Computed values

[r²SCAN+rVV10] NaAg2RhCl8 [P-1]: field gradient Vzz (Na) = 0.66 ×10²¹ V/m², field gradient's asymmetry (Na) = 0.79, quadrupole coupling size (Na) = 1.66 MHz, highest NQR line (Na) = 0.913 MHz, field gradient Vzz (Ag) = -7.02 ×10²¹ V/m², field gradient's asymmetry (Ag) = 0.47
[r²SCAN+rVV10] film of hcp Tl(10-10) on orthorhombic PdGe(011): work of separation = 1.42 J/m², shortest distance across = 2.94 Å, contact potential = -1.06 eV